Computed values

| Formula | Space group | System | Functional | Remark | Surface energy [J/m²] |
|---|---|---|---|---|---|
| BaZnCl2F2 | Cmc2_1 | (0 1 0) facet | r2SCAN | - | 0.21 |
| GaCrO3 | C2/c | (53-1) surface | r²SCAN+U | - | 1.34 |
| CoFe2Se4 | C2/m | (2 0 -1) facet, terminated by Se over Se and Fe | r2SCAN | - | 0.06 |
| RbIO3 | Pmn2_1 | (1 0 0) facet, 12.6 Å slab | PBEsol | - | 0.23 |
| Sr17MgCu18P18 | P-3m1 | (01-11) surface | r2SCAN | - | 0.99 |
| SrTiTeO6 | P312 | (2-1-12) facet | r2SCAN | - | 0.91 |
| Zr2TiGa2 | P4/mbm | (101) surface, 6.6 Å film | r2SCAN | doubtful | 2.06 |
| TiBe4 | I4/mmm | (2 1 3) facet | r2SCAN | - | 2.44 |
| LiSmMo2O8 | P2/c | (0 1 0) facet | r2SCAN | - | 0.34 |
| Sc3Ga2N5 | Immm | (0 1 0) facet, 8.9 Å slab | MS-PBEl | doubtful: it includes the strain energy of another functional's geometry | 0.88 |
| Ba3SrS4 | P4/mmm | (1 1 0) facet, terminated by Ba3SrS4 over Ba3SrS4 | r²SCAN+rVV10 | - | 0.46 |
| La2InGe2 | P4/mbm | (100) surface, ending in half a plane of In over Ge | r2SCAN | - | 0.84 |